First-principles data

Within r2SCAN with HSE06 band edges, Co(Ta) in monoclinic TaInSr2O6 [C2/m] is found to have a (+2/+3) thermodynamic transition level above the valence band edge of 0.64 eV, a (+2/+3) thermodynamic transition level below the conduction band edge of 5.09 eV, a (+1/+2) thermodynamic transition level above the valence band edge of 0.72 eV, a (+1/+2) thermodynamic transition level below the conduction band edge of 5.00 eV, a (0/+1) thermodynamic transition level above the valence band edge of 0.98 eV and a (0/+1) thermodynamic transition level below the conduction band edge of 4.74 eV.